DFT results

We ran DFT (r2SCAN) on Cu2In2S3Se in C2, no. 5 and found that its magnetic moment is 0.00 μB/formula unit.
When H2LiO8P2V in P21212, no. 18 is calculated with r2SCAN+U+rVV10 (remark: the magnetic order is undecided), the magnetic moment per formula unit is 2.00 μB.
When C12H24Br8Fe2N24Zn in P-3, no. 147 is calculated with r2SCAN+rVV10, the total magnetic moment per formula unit is 0.00 μB.
We ran DFT (LDA) on Al2Co3 in P4/mmm, no. 123 (remark: another spin order may be lower) and found that its magnetic moment per formula unit is 1.87 μB.
When Ca2HfN4Pu in P2/m, no. 10 is calculated with DFT (r2SCAN), the magnetic moment is 4.0 μB per formula unit.
We ran DFT (r2SCAN) on C15b GdMgNi4 and found that its total spin moment is 6.35 μB per formula unit.
When AlAuHf in F-43m, no. 216 is calculated with r2SCANh, the total magnetic moment is 0.00 μB per formula unit.
When Ca6LaZn2 in C2/m, no. 12 is calculated with DFT (r2SCAN), the magnetic moment is 0.00 μB/formula unit.
We ran DFT (r2SCAN) on O6Sn2Th in C2/m, no. 12 and found that its total spin moment is 0.00 μB per formula unit.
When B24Mo10U5 in Pmmn, no. 59 is calculated with DFT (r2SCAN), the magnetic moment is 0.00 μB per formula unit.
We ran DFT (r2SCAN) on SrAgAl in Cmcm and found that its net moment is 0.00 μB/formula unit.
We ran DFT (r2SCAN) on O4Rb in I-42m, no. 121 (remark: the magnetic order is undecided) and found that its magnetic moment is 1.0 μB/formula unit.
We ran r2SCAN+rVV10 on V4SiSe4S4 in I-4m2 (remark: the magnetic order is undecided) and found that its net magnetic moment is 7.85 μB per formula unit.
We ran HSE06+D3(BJ) on HfSe8V2Zr in P2/m, no. 10 (remark: another spin order may be lower) and found that its magnetic moment is 2.00 μB/formula unit.
We ran r2SCAN+rVV10 on Co2Al2SiGe in Imma (remark: another spin order may be lower) and found that its net moment per formula unit is 1.03 μB.
When Ba2GeIn7 in P-4m2, no. 115 is calculated with DFT (r2SCAN), the total magnetic moment per formula unit is 0.00 μB.
When CsORb in F-43m, no. 216 is calculated with DFT (r2SCAN), the magnetic moment is 0.00 μB per formula unit.
When LaIrSn3 in P4/nmm is calculated with DFT (r2SCAN), the magnetic moment per formula unit is 0.00 μB.
We ran DFT (PBEsol) on FeO6PtSr2 in R-3, no. 148 (remark: other calculations of this phase find no net moment) and found that its magnetic moment is 4.07 μB/formula unit.
When Al3As2Sb in P63mc, no. 186 is calculated with r2SCAN+rVV10, the total spin moment is 0.00 μB per formula unit.
When CoCuNi in P4/nmm, no. 129 is calculated with DFT (LDA), the magnetic moment is 2.00 μB per formula unit.
When F6MoW in Pmna, no. 53 is calculated with r2SCAN+U, the total magnetic moment is 0.00 μB per formula unit.
When Cs2F4Hg in I4/mmm, no. 139 is calculated with r2SCAN+rVV10, the magnetic moment is 0.00 μB per formula unit.
We ran r2SCAN+U on Fr2WF6 in I4/mmm and found that its total magnetic moment is 2.00 μB/formula unit.
When AuHf3N in Cmcm, no. 63 is calculated with DFT (r2SCAN), the net moment is 0.00 μB per formula unit.
When Mo15S19 in P63/m, no. 176 is calculated with DFT (r2SCAN), the total spin moment is 0.88 μB per formula unit.
When CoF12LiMg4 in P21212, no. 18 is calculated with DFT (r2SCAN) (remark: the magnetic order is undecided), the total magnetic moment is 4.00 μB/formula unit.
We ran r2SCAN+rVV10 on Bi4CeTh3 in Cmmm, no. 65 and found that its total magnetic moment per formula unit is 1.19 μB.
We ran DFT (r2SCAN) on CaHf(BO3)2 in R-3 and found that its magnetic moment is 0.00 μB per formula unit.
When Au2CuKS2 in P2/c, no. 13 is calculated with DFT (r2SCAN), the magnetic moment per formula unit is 0.00 μB.
When Mo2SeTe3 in Pm, no. 6 is calculated with r2SCAN+rVV10, the magnetic moment is 0.00 μB per formula unit.
We ran DFT (r2SCAN) on Co2NaSb3V2 in P3m1, no. 156 and found that its total spin moment is 0.00 μB per formula unit.